DFT-r2SCAN run on triclinic GdAg24InAl6F48 (P-1, #2) finished: unit-cell volume (80 atoms) = 1078 Å³
PBE+U run on trigonal VB2O4F (P32, #145) finished: unit cell volume (24 atoms) = 208.6 Å³
r2SCAN+rVV10 run on Ga2CS (R3m) finished: unit cell volume (hexagonal axes, Z = 3) = 190.9 Å³, volume per atom = 15.91 Å³
PET-OMAD-S (machine-learned potential) run on CdInGe (F-43m) finished: cell volume (12 atoms) = 294.8 Å³, volume per atom = 24.56 Å³
DFT-PBEsol run on monoclinic MgGeIn2Sb2O8 (Cm, #8) finished: cell volume V (Z = 2) = 416.7 Å³
DFT-r2SCAN run on tetragonal TaIr5Ga4 (P4/mmm, #123) finished: cell volume (Z = 1) = 142.0 Å³
r2SCAN+U+rVV10 run on orthorhombic Mn2VI6 (Pnnm, #58) finished: unit cell volume = 591.8 Å³, number of atoms in the cell = 18, volume per atom = 32.88 Å³
rVV10 run on monoclinic Ge2SSe (P21/m, #11) finished: cell volume = 189.1 Å³, number of formula units Z = 2
DFT (LDA) run on AlB3N4 (Imm2) finished: cell volume (16 atoms) = 160.3 Å³, volume per atom = 10.02 Å³
MACE-MPA-0 (machine-learned potential) run on orthorhombic Ag2SnSe3 (Imm2, #44) finished: unit cell volume = 344.3 Å³, number of atoms in the cell = 12
DFT-r2SCAN run on orthorhombic CaLa2ZrSe6 (Pnnm, #58) finished: unit cell volume = 1068 Å³, number of atoms in the cell = 40
DFT-PBE run on orthorhombic HInO2 (Pmn21, #31) finished: conventional cell volume = 83.37 Å³, number of formula units Z = 2
MACE-MPA-0 (machine-learned potential) run on trigonal TaNbC2 (P3m1, #156) finished: conventional cell volume = 157.4 Å³, number of formula units Z = 3, volume per atom = 13.12 Å³
DFT-r2SCAN run on tetragonal BaCaAlAu2 (I-4m2, #119) finished: volume of the conventional unit cell = 265.2 Å³, number of formula units Z = 2
r2SCAN+D4 run on tetragonal ordered Cs0.5Na0.5I (P4/nmm, #129) finished: conventional cell volume = 378.0 Å³, number of atoms in the cell = 8
DFT-r2SCAN run on trigonal Li2SnF6 (P-31m, #162) finished: unit cell volume (9 atoms) = 95.67 Å³